DFT results

Within r²SCAN, Ir2MnW (I4/mmm, No. 139) is found to have a reflectance dip wavelength of 740 nm and a reflectivity at the dip wavelength of 54 %.

trigonal SiO2(01-11) grown on cubic CdS(110) was studied in r²SCAN+rVV10, where its shortest film–substrate distance equals 2.03 Å.

NiIrMnV (Pmmm, No. 47) (+2% strain along [100], no Poisson relaxation) was studied in WC (remark: doubtful), where its theoretical energy gap equals 0.00 eV.

Zn2HfSc2 (Cmcm, No. 63) was studied in r²SCAN, where its mean interband ε″ (800–2500 nm) equals 27.

Within r²SCAN, Fe59B32Hf9 glass (remark: a learned potential made the glass) is found to have a dens. of 8.289 g/cc and an E_form of -0.080 eV/atom.

Within r²SCAN, alpha-FeSi2 is found to have a closest Si–Si contact distance of 2.34 Å and a Fe–Si nearest-neighbor distance of 2.35 Å.

Ta16TiZr3N24 (P312, No. 149) was studied in r²SCAN, where its mean atomic volume equals 11.2 A^3/atom.

Within r²SCAN+U, SnCu2AgF8 (C2/m, No. 12) is found to have an electric field gradient Vzz at Sn of 1.99 ×10²¹ V/m² and a tin electric field gradient (EFG) asymmetry parameter of 0.62.

Mn6NbTi5 (Immm, No. 71) was studied in r²SCAN, where its mean Bader basin volume V_Bader of Ti equals 10.2 Å3, its mean Bader basin volume V_Bader of Nb equals 15.2 Å3 and its mean Bader basin volume V_Bader of Mn equals 16.4 Å3.

Within r²SCAN+rVV10, Pt3GeSe5 (Pnma, No. 62) is found to have a crystallographic density Dx of 9.71 g/cc, a formation energy with respect to competing phases of 32 meV atom⁻¹, a cohesive energy Ec of 4.46 eV/atom and a N(EF) of 0.12 per eV per atom.

Within r²SCAN, CrZr2B6 (P6/mmm, No. 191) (remark: metallic, and in good metals electrons carry most of the heat) is found to have a K/G of 1.07, a longitudinal sound velocity vL of 9.49 km s⁻¹, a transverse sound velocity of 6.13 km s⁻¹, an average acoustic velocity of 6.72 km s⁻¹, a Debye characteristic temperature of 942 K and a κph,min of 2.7 W/m·K.

PdAg2Br4 (Cmce, No. 64) was studied in r²SCAN+rVV10, where its electron effective mass along b equals 1.8 m₀, its electron mass parallel to the c-axis equals 1.9 m₀ and its electron m* (∥ a) equals 2.4 m₀.